Computed values

BaCu6CdIn6O14 in R-3 was studied in HSE06, where its magnetic moment per formula unit equals 0.00 μB.

Within r2SCAN+rVV10, Rb2Tl2Br5 in Ima2 is found to have a magnetic moment per formula unit of 0.00 μB.

Rb3Mn3O2F8 in Amm2 was studied in r2SCAN+U (remark: the magnetic order is undecided), where its magnetic moment per formula unit equals 4.0 μB.

Within r2SCAN, Mn2Pd3Al in P2/m is found to have a magnetic moment per formula unit of 0.00 μB.